Computed values

compound	space group	case	method	remark	result
IrCoCuAl	F-43m	-	SOGGA11	-	D(E) averaged from about 0.2 eV below to about 0.2 eV above E$_{F}$ 1.145 states/eV per atom; Fermi velocity averaged over the Fermi surface 2.460 10⁵ m/s; spin polarization around the Fermi energy -65.88 %; isotropic shear modulus μ (Hill approximation) 67.77 GPa; E$_{VRH}$ 181.3 GPa; stiffness matrix element C11 223.8 GPa
AuMgSr	Pnma, #62	-	r2SCAN	-	plasma frequency 3.82 eV; v$_{F}$,rms 5.07 ×10⁵ m/s; ρ$_{0λ}$ product 19.1 ×10⁻¹⁶ Ω m²; minimum plasma energy ħω_p 3.35 eV; ω$_{p}$,max 4.25 eV; best-axis ρλ 14.9 ×10⁻¹⁶ Ω m²
WZrGe	Pnma, #62	neutral He interstitial, 24-atom cell, from the pure elements	HSE06	doubtful: it includes the strain energy of another functional's geometry	ΔE$_{f}$ 4.35 eV
In$_{6}$YLa	P$\bar{6}$m2, #187	-	r2SCAN	-	N(E$_{F}$) 0.36 per eV per atom
AuGe$_{3}$Te$_{4}$	Imm2, #44	-	r2SCAN+rVV10	-	width of the energy range where the principal components of Re ε differ in sign 0.00 eV; interband ε$_{2}$ averaged over 800–2500 nm 65
Sc4ZrO	C2/c	-	PBEsol	-	V/N 19.1 Å^3/atom
CdMg$_{5}$	Amm2, #38	on the lattice of Mg5In	BLYP	-	D(E) averaged from about 0.2 eV below to about 0.2 eV above E$_{F}$ 0.399 states/eV per atom
K2WCl4F2	C2/m	-	r2SCAN+U+rVV10	-	maximum spin moment within an atomic sphere 0.87 μB
AlGaAs$_{2}$	Pmc2$_{1}$, #26	-	PET-MAD-S 1.6+D3(BJ) (machine-learned potential)	-	V/N 22.6 Å^3/atom
(110) chalcopyrite SnBeAs$_{2}$ surface	-	As-terminated, with BeSn beneath	r2SCAN	-	energy separation of unfilled surface states below the conduction-band bottom 0.42 eV; half the trace of the surface stress tensor (tensile positive) 0.5 N/m
Co$_{8}$Mo	I4/mmm, #139	-	PBEsol	-	transverse wave speed c$_{T}$ in a polycrystalline solid 3.543 km s⁻¹; Θ$_{D}$ (elastic) 533.3 K
ZnCd$_{2}$Te$_{2}$Se	Cmc2$_{1}$, #36	H interstitial	HSE06	-	E(+/-) - E$_{VBM}$ 1.22 eV; E$_{CBM}$ - E(+/-) 0.53 eV